Calculations on MnFe3Pt4Ni8 (Pmm2) with MACE-MPA-0 (machine-learned potential) yield a polycrystalline shear modulus in the Voigt-Reuss-Hill approximation of 93.36 GPa, a VRH-averaged elastic modulus E of 243.4 GPa and a Poisson's ratio (Voigt–Reuss–Hill average) of 0.303.
Calculations on Co₃CdO₄ (R3m, No. 160) with PET-OMat-S (machine-learned potential) (remark: not the ground state) yield a polycrystalline shear modulus in the Voigt-Reuss-Hill approximation of 24.41 GPa, a VRH-averaged elastic modulus E of 68.35 GPa, a second-order elastic constant C11 of 151.8 GPa, a second-order elastic constant C12 of 95.07 GPa, a second-order elastic constant C13 of 85.53 GPa and a second-order elastic constant C33 of 189.5 GPa.
With PBEsol, we obtain for Cd2Hg2Se2STe (Pm) a polycrystalline shear modulus in the Voigt-Reuss-Hill approximation of 13.92 GPa, a VRH-averaged elastic modulus E of 38.18 GPa, a highest Γ-point phonon frequency of the simulation cell of 245.7 cm^-1, a formation energy referenced to the Pm phases of Cd₂Hg₂Se₃Te and Cd₂Hg₂S₃Te of 1.945 meV atom⁻¹, a Poisson's ratio (Voigt–Reuss–Hill average) of 0.372 and a longitudinal sound velocity v_l (polycrystalline) of 3.175 km s⁻¹.
With PET-OMat-S (machine-learned potential), we obtain for Ag₅Ni (Cmmm, No. 65) a polycrystalline shear modulus in the Voigt-Reuss-Hill approximation of 27.07 GPa, a VRH-averaged elastic modulus E of 74.51 GPa, a Poisson's ratio (Voigt–Reuss–Hill average) of 0.376, a longitudinal sound velocity v_l (polycrystalline) of 3.695 km s⁻¹, a v_t (polycrystal) of 1.647 km s⁻¹ and a Debye temperature derived from elastic moduli of 216.9 K.
With PBEsol, we obtain for CdHg4Se5 (I-4) a polycrystalline shear modulus in the Voigt-Reuss-Hill approximation of 14.56 GPa, a VRH-averaged elastic modulus E of 39.91 GPa, a second-order elastic constant C11 of 67.15 GPa, a second-order elastic constant C12 of 41.27 GPa, a second-order elastic constant C13 of 46.43 GPa and a second-order elastic constant C33 of 61.91 GPa.
Calculations on Al₂ZnZr₃ (P4/mmm, No. 123) with PET-MAD-S 1.6 (machine-learned potential) yield a polycrystalline shear modulus in the Voigt-Reuss-Hill approximation of 51.41 GPa, a VRH-averaged elastic modulus E of 132.6 GPa, a second-order elastic constant C11 of 154.5 GPa, a second-order elastic constant C12 of 80.64 GPa, a second-order elastic constant C13 of 77.84 GPa and a second-order elastic constant C33 of 161.4 GPa.
With PET-OMat-S (machine-learned potential), we obtain for TiCoSi (P63mc) a polycrystalline shear modulus in the Voigt-Reuss-Hill approximation of 71.14 GPa, a VRH-averaged elastic modulus E of 185.7 GPa, a second-order elastic constant C11 of 301.1 GPa, a second-order elastic constant C12 of 130.3 GPa, a second-order elastic constant C13 of 112.0 GPa and a second-order elastic constant C33 of 177.6 GPa.
With PET-OMAD-S (machine-learned potential), we obtain for ordered InAs₀.₅Sb₀.₅ (I4̄2d, No. 122) a polycrystalline shear modulus in the Voigt-Reuss-Hill approximation of 21.90 GPa, a VRH-averaged elastic modulus E of 56.81 GPa, a second-order elastic constant C11 of 65.22 GPa, a second-order elastic constant C12 of 37.67 GPa, a second-order elastic constant C13 of 37.25 GPa and a second-order elastic constant C33 of 65.09 GPa.
Calculations on Cu₃IrTi₄ (P4mm, No. 99) with MACE-MPA-0 (machine-learned potential) yield a polycrystalline shear modulus in the Voigt-Reuss-Hill approximation of 52.39 GPa, a VRH-averaged elastic modulus E of 140.6 GPa, a second-order elastic constant C11 of 267.1 GPa, a second-order elastic constant C12 of 61.95 GPa, a second-order elastic constant C13 of 122.3 GPa and a second-order elastic constant C33 of 190.9 GPa.
With PET-OMat-S (machine-learned potential), we obtain for CaSeO₄ (calcium selenate) (Pmn2₁, No. 31) a polycrystalline shear modulus in the Voigt-Reuss-Hill approximation of 21.77 GPa, a VRH-averaged elastic modulus E of 54.74 GPa, a Poisson's ratio (Voigt–Reuss–Hill average) of 0.257, a longitudinal sound velocity v_l (polycrystalline) of 4.477 km s⁻¹, a v_t (polycrystal) of 2.561 km s⁻¹ and a Debye temperature derived from elastic moduli of 341.5 K.
With PET-OMat-S (machine-learned potential), we obtain for IrOs₂ (C2/m, No. 12) a polycrystalline shear modulus in the Voigt-Reuss-Hill approximation of 222.0 GPa, a VRH-averaged elastic modulus E of 553.1 GPa, a Poisson's ratio (Voigt–Reuss–Hill average) of 0.246, a longitudinal sound velocity v_l (polycrystalline) of 5.476 km s⁻¹, a v_t (polycrystal) of 3.180 km s⁻¹ and a Debye temperature derived from elastic moduli of 431.4 K.
With HISS, we obtain for ordered Sn₀.₆Si₀.₄ (I4₁/amd, No. 141) a polycrystalline shear modulus in the Voigt-Reuss-Hill approximation of 41.74 GPa, a VRH-averaged elastic modulus E of 103.2 GPa, a second-order elastic constant C11 of 127.2 GPa, a second-order elastic constant C12 of 22.50 GPa, a second-order elastic constant C13 of 44.28 GPa and a second-order elastic constant C33 of 109.2 GPa.
Calculations on InTlK₂Br₄ (P2/m, No. 10) with MACE-MPA-0 (machine-learned potential) yield a polycrystalline shear modulus in the Voigt-Reuss-Hill approximation of 6.32 GPa, a VRH-averaged elastic modulus E of 16.78 GPa, a Poisson's ratio (Voigt–Reuss–Hill average) of 0.328, a longitudinal sound velocity v_l (polycrystalline) of 2.525 km s⁻¹, a v_t (polycrystal) of 1.277 km s⁻¹ and a Debye temperature derived from elastic moduli of 126.3 K.
Calculations on ZnAu₂AgBa (I4̄m2, No. 119) with MACE-MPA-0 (machine-learned potential) yield a polycrystalline shear modulus in the Voigt-Reuss-Hill approximation of 12.70 GPa, a VRH-averaged elastic modulus E of 35.25 GPa, a second-order elastic constant C11 of 67.07 GPa, a second-order elastic constant C12 of 38.08 GPa, a second-order elastic constant C13 of 49.33 GPa and a second-order elastic constant C33 of 68.70 GPa.
Calculations on LiSc2BiO6 (R3) with BEEF-vdW yield a polycrystalline shear modulus in the Voigt-Reuss-Hill approximation of 54.86 GPa, a VRH-averaged elastic modulus E of 140.4 GPa, a second-order elastic constant C11 of 195.9 GPa, a second-order elastic constant C12 of 83.91 GPa, a second-order elastic constant C13 of 58.93 GPa and a second-order elastic constant C33 of 168.5 GPa.
Calculations on ZnGa2SeS3 (Cm) with PBEsol yield a polycrystalline shear modulus in the Voigt-Reuss-Hill approximation of 29.14 GPa, a VRH-averaged elastic modulus E of 72.95 GPa, a highest Γ-point phonon frequency of the simulation cell of 348.6 cm^-1, a formation energy referenced to the I4̄2m phases of ZnGa₂Se₄ and ZnGa₂S₄ of 3.778 meV atom⁻¹, a Poisson's ratio (Voigt–Reuss–Hill average) of 0.252 and a longitudinal sound velocity v_l (polycrystalline) of 4.529 km s⁻¹.
With PET-OMat-S (machine-learned potential), we obtain for SrCa3Ag6Ga2 (R3m) a polycrystalline shear modulus in the Voigt-Reuss-Hill approximation of 20.61 GPa, a VRH-averaged elastic modulus E of 54.28 GPa, a second-order elastic constant C11 of 85.84 GPa, a second-order elastic constant C12 of 37.09 GPa, a second-order elastic constant C13 of 30.05 GPa and a second-order elastic constant C33 of 79.19 GPa.
Calculations on La₂S₂HF (P6̄m2, No. 187) with PET-MAD-S 1.6+D3(BJ) (machine-learned potential) yield a polycrystalline shear modulus in the Voigt-Reuss-Hill approximation of 43.91 GPa, a VRH-averaged elastic modulus E of 112.0 GPa, a second-order elastic constant C11 of 167.6 GPa, a second-order elastic constant C12 of 76.76 GPa, a second-order elastic constant C13 of 46.36 GPa and a second-order elastic constant C33 of 106.0 GPa.
With EAM (force field), we obtain for Co2NiPt2 (R3m) (remark: doubtful: the cell is unstable against strain in DFT) a polycrystalline shear modulus in the Voigt-Reuss-Hill approximation of 53.33 GPa, a VRH-averaged elastic modulus E of 149.1 GPa, a second-order elastic constant C11 of 361.2 GPa, a second-order elastic constant C12 of 201.0 GPa, a second-order elastic constant C13 of 170.4 GPa and a second-order elastic constant C33 of 391.4 GPa.
Calculations on Pb2CdS3 (Immm) with SevenNet-l3i5 (machine-learned potential) yield a polycrystalline shear modulus in the Voigt-Reuss-Hill approximation of 20.69 GPa, a VRH-averaged elastic modulus E of 55.61 GPa, a Poisson's ratio (Voigt–Reuss–Hill average) of 0.344, a longitudinal sound velocity v_l (polycrystalline) of 3.550 km s⁻¹, a v_t (polycrystal) of 1.730 km s⁻¹ and a Debye temperature derived from elastic moduli of 198.0 K.
With PBEsol, we obtain for Cs4MgCdSn2 (C2/m) a polycrystalline shear modulus in the Voigt-Reuss-Hill approximation of 5.41 GPa, a VRH-averaged elastic modulus E of 14.07 GPa, a Poisson's ratio (Voigt–Reuss–Hill average) of 0.300, a longitudinal sound velocity v_l (polycrystalline) of 2.121 km s⁻¹ and a v_t (polycrystal) of 1.133 km s⁻¹.
Calculations on Ni₃Ti₂ (Cmcm, No. 63) with MACE-MPA-0 (machine-learned potential) yield a polycrystalline shear modulus in the Voigt-Reuss-Hill approximation of 45.71 GPa, a VRH-averaged elastic modulus E of 122.5 GPa, a Poisson's ratio (Voigt–Reuss–Hill average) of 0.340, a longitudinal sound velocity v_l (polycrystalline) of 5.193 km s⁻¹, a v_t (polycrystal) of 2.556 km s⁻¹ and a Debye temperature derived from elastic moduli of 364.3 K.
Calculations on In₃BP₃Sb (Amm2, No. 38) with PET-OMat-S (machine-learned potential) yield a polycrystalline shear modulus in the Voigt-Reuss-Hill approximation of 33.19 GPa, a VRH-averaged elastic modulus E of 84.41 GPa, a Poisson's ratio (Voigt–Reuss–Hill average) of 0.272, a calculated Vickers hardness (empirical relation) of 5.012 GPa, a longitudinal sound velocity v_l (polycrystalline) of 4.663 km s⁻¹ and a v_t (polycrystal) of 2.611 km s⁻¹.
Calculations on Al₄PdSi (I4₁/amd, No. 141) with SevenNet-0 (machine-learned potential) yield a polycrystalline shear modulus in the Voigt-Reuss-Hill approximation of 19.80 GPa, a VRH-averaged elastic modulus E of 55.70 GPa, a second-order elastic constant C11 of 115.5 GPa, a second-order elastic constant C12 of 91.67 GPa, a second-order elastic constant C13 of 89.38 GPa and a second-order elastic constant C33 of 124.0 GPa.
Calculations on CuHf (P4/nmm, No. 129) with MACE-MPA-0 (machine-learned potential) yield a polycrystalline shear modulus in the Voigt-Reuss-Hill approximation of 56.97 GPa, a VRH-averaged elastic modulus E of 149.5 GPa, a second-order elastic constant C11 of 185.8 GPa, a second-order elastic constant C12 of 97.66 GPa, a second-order elastic constant C13 of 108.2 GPa and a second-order elastic constant C33 of 194.2 GPa.
Calculations on ordered IrGa₀.₇₅Al₀.₂₅ (P4/mmm, No. 123) with PET-OMat-S (machine-learned potential) yield a polycrystalline shear modulus in the Voigt-Reuss-Hill approximation of 59.31 GPa, a VRH-averaged elastic modulus E of 162.9 GPa, a second-order elastic constant C11 of 266.2 GPa, a second-order elastic constant C12 of 185.7 GPa, a second-order elastic constant C13 of 193.8 GPa and a second-order elastic constant C33 of 254.2 GPa.
With MACE-MPA-0 (machine-learned potential), we obtain for Ni₂PdSc₃ (P4/mmm, No. 123) a polycrystalline shear modulus in the Voigt-Reuss-Hill approximation of 42.57 GPa, a VRH-averaged elastic modulus E of 112.8 GPa, a second-order elastic constant C11 of 168.0 GPa, a second-order elastic constant C12 of 73.41 GPa, a second-order elastic constant C13 of 78.56 GPa and a second-order elastic constant C33 of 167.4 GPa.
With MACE-MPA-0 (machine-learned potential), we obtain for Sn₂PbCaO₆ (Amm2, No. 38) a polycrystalline shear modulus in the Voigt-Reuss-Hill approximation of 31.82 GPa, a VRH-averaged elastic modulus E of 83.66 GPa and a Poisson's ratio (Voigt–Reuss–Hill average) of 0.315.
Calculations on Sn₈NiCu (C222, No. 21) with PET-OMat-S (machine-learned potential) yield a polycrystalline shear modulus in the Voigt-Reuss-Hill approximation of 17.35 GPa, a VRH-averaged elastic modulus E of 45.87 GPa, a Poisson's ratio (Voigt–Reuss–Hill average) of 0.322, a longitudinal sound velocity v_l (polycrystalline) of 2.995 km s⁻¹, a v_t (polycrystal) of 1.534 km s⁻¹ and a Debye temperature derived from elastic moduli of 177.0 K.
Calculations on Co₄MoTi₅ (P4/mmm, No. 123) with EAM (force field) yield a polycrystalline shear modulus in the Voigt-Reuss-Hill approximation of 44.90 GPa, a VRH-averaged elastic modulus E of 121.2 GPa, a second-order elastic constant C11 of 155.8 GPa, a second-order elastic constant C12 of 123.8 GPa, a second-order elastic constant C13 of 123.6 GPa and a second-order elastic constant C33 of 155.7 GPa.
Calculations on AlO₂ (P1̄, No. 2) with r2SCAN+D3(BJ) yield a polycrystalline shear modulus in the Voigt-Reuss-Hill approximation of 30.54 GPa, a VRH-averaged elastic modulus E of 77.66 GPa and a Poisson's ratio (Voigt–Reuss–Hill average) of 0.272.
With PET-OMat-S (machine-learned potential), we obtain for La3Ag3Sb4 (I-43d) a polycrystalline shear modulus in the Voigt-Reuss-Hill approximation of 33.69 GPa, a VRH-averaged elastic modulus E of 85.94 GPa, a second-order elastic constant C11 of 105.0 GPa, a second-order elastic constant C12 of 43.13 GPa, a second-order elastic constant C44 of 35.65 GPa and a Poisson's ratio (Voigt–Reuss–Hill average) of 0.275.